Compound, Symmetry, Method, Result
Cr2Ir, Fd-3m, PET-OMat-S (machine-learned potential), volume of the unit cell (24 atoms) 296.9 Å³
Co2ZrSe3, C2/m, r²SCAN+rVV10, cell volume (Z = 16) 2030 Å³; volume per atom 21.15 Å³
Nb2N (diniobium nitride), I41/amd, DFT (PBEsol), cell volume 156.0 Å³; number of atoms in the cell 12
Na4Ti5O12, P-3, DFT (r2SCAN), volume of the conventional unit cell 233.3 Å³; number of atoms in the cell 21; volume per atom 11.11 Å³
SnSi3, C2/m, MACE-MPA-0 (machine-learned potential), unit cell volume 379.0 Å³; number of formula units Z 4; volume per atom 23.69 Å³
Ag3Ga, Pm-3m, PET-OMat-S (machine-learned potential), cell volume V 70.10 Å³; number of atoms in the cell 4; volume per atom 17.53 Å³
CdHg2ZnTe2S2, Cm, DFT (r2SCAN), conventional cell volume 456.9 Å³; number of formula units Z 2
La5Ge3, P63/mcm, "PET-OMATPES (a learned potential that was trained on r²SCAN), at its own relaxed structure and not DFT's", unit-cell volume 489.9 Å³; number of formula units Z 2
HfNiGe, P-6m2, DFT (PBEsol), volume of the unit cell 45.26 Å³; number of formula units Z 1
Ti7CoCu8, Pmm2, DFT (PBEsol), unit cell volume (Z = 1) 215.2 Å³; volume per atom 13.45 Å³
CuIn2Se4, I-4, DFT (r2SCAN), unit cell volume (14 atoms) 369.3 Å³
CaYPtCu, Amm2, DFT (r2SCAN), unit cell volume 179.5 Å³; number of atoms in the cell 8
MoGeSi, P4mm, DFT (PBEsol), cell volume V (Z = 4) 168.7 Å³; volume per atom 14.05 Å³
Hf8ReOs7, Pm-3m, DFT (r2SCAN), cell volume 273.8 Å³; number of atoms in the cell 16
KSrNbSbO6, F-43m, MACE-MPA-0 (machine-learned potential), volume of the conventional unit cell 564.3 Å³; number of formula units Z 4; volume per atom 14.11 Å³
Cu2Ga2SSe3, C2, PET-OMat-S (machine-learned potential), cell volume 346.8 Å³; number of formula units Z 2; volume per atom 21.68 Å³
TlAg2I3, Cmcm, DFT (PBEsol), unit cell volume (24 atoms) 836.3 Å³; volume per atom 34.84 Å³
ordered WS1.2Se0.8, Cm, PBE+D3(BJ), conventional cell volume (30 atoms) 551.5 Å³; volume per atom 18.38 Å³
La3Ir, Pnma, DFT (r2SCAN), unit cell volume (Z = 4) 509.0 Å³
InGaAl2N3As, Pm, PET-MAD-S 1.6 (machine-learned potential), unit cell volume 113.4 Å³; number of formula units Z 1
In4Se3S, P3m1, PET-OMat-S+D3(BJ) (machine-learned potential), unit cell volume 229.4 Å³; number of formula units Z 1; volume per atom 28.68 Å³
Fe2GaIrO6, R3, r²SCAN+U, "unit-cell volume (hexagonal axes, Z = 3) 307.5 Å³; volume per atom 10.25 Å³"
C (carbon), R-3m, r²SCAN+rVV10, "unit cell volume (hexagonal axes, 12 atoms) 106.8 Å³; volume per atom 8.903 Å³"
FrAuSe2, P4/mbm, r²SCAN+rVV10, unit-cell volume 263.1 Å³; number of formula units Z 2